DFT results

| formula | space group | functional | net moment [μB/formula unit] |
|---|---|---|---|
| LiMg4Au5Ge5 | P63mc | DFT (r2SCAN) | 0.00 |